Compound & Space group & System & Functional & Remark & Result \\
\hline
Ba3GeO & Pm-3m, #221 & - & LDA & - & E_form -1.46 eV/atom \\
CaMg2AgAu4 & R-3m & - & r²SCAN & - & mean atomic volume 19.7 Å^3/atom \\
Cd7Se3Te4 & R3m, #160 & on the lattice of Hg7Se3Te4 & r²SCAN & without LO-TO splitting & highest phonon wavenumber at q = 0 (without LO–TO splitting) 188 cm⁻¹ \\
Cs2Co6Ni9In13Sb4 & R-3m & - & r2SCAN+rVV10 & - & mean atomic volume 19.6 Å^3/atom \\
Al2AgPd6 & Fmmm, #69 & on the lattice of Pd6CuAl2 & HSE12 & - & density of electronic states g(E) within roughly 0.2 eV on either side of the Fermi level 0.229 states/eV per atom \\
Zr2CaSrN4 & P4mm, #99 & - & PBEsol & - & lowest optical phonon frequency at Γ (imaginary shown as negative) -91.54 cm⁻¹ \\
W2MoTe4Se2 & P3m1 & - & r2SCAN+rVV10 & - & electron effective mass 0.68 m₀ \\
HfRh3 & Pm-3m & - & AM05 & - & E_form -0.73 eV/atom \\
PtLa2Te & P6_3/mmc, #194 & - & r2SCAN+rVV10 & - & average volume of lanthanum atoms by Bader partitioning 23.3 Å^3; average volume of platinum atoms by Bader partitioning 34.7 Å^3; average volume of tellurium atoms by Bader partitioning 42.3 Å^3 \\
Au3Sb2 & P-3m1, #164 & - & r²SCAN & - & average partial charge on gold by Bader partitioning -0.42 e; average partial charge on antimony by Bader partitioning 0.63 e \\
C15H10N2OS & P-1, #2 & - & r2SCAN+rVV10 & - & per-atom electron population of the occupied C(2p) states 2.7; C 2p-band center vs. VBM (occupied states) -4.95 eV; per-atom electron population of the occupied H(1s) states 0.7; H 1s-band center vs. VBM (occupied states) -5.76 eV; per-atom electron population of the occupied O(2p) states 4.2; O 2p-band center vs. VBM (occupied states) -4.62 eV \\
Tm5Pb3Ge & C2/m & - & isotropic Eliashberg theory in r2SCAN & - & isotropic Eliashberg Tc (r2SCAN) 0.0 K \\
Rb2Co(SeO4)2·6H2O & P2_1/c, #14 & - & r2SCAN+U & - & B/G ratio 2.85; longitudinal elastic wave velocity (vl) 3.65 km/s; transverse sound velocity 1.78 km/s; vm 2.00 km/s; Debye temp. 263 K; minimum lattice thermal conductivity κ_min 0.78 W/(m K) \\
arsenic-selenium glass (39 at.% As and 61 at.% Se) & - & - & r2SCAN+rVV10 & a learned potential made the glass; this method failed its lab check; its conductivities tend to be low & thermal conductivity at 600 K from Allen-Feldman theory 0.149 W/(m K) \\
antiperovskite InLa3N & Pm-3m, #221 & - & r2SCAN+rVV10 & - & bulk modulus B 72 GPa \\
Im-3m Na(110) on Ia-3 Gd2O3(110) & - & - & r2SCAN+rVV10 with HSE06 band edges & this method failed a lab check: a barrier's change between two metals on one substrate; 4f levels left out & Schottky barrier to the conduction band 1.21 eV; Schottky barrier to the valence band 4.18 eV \\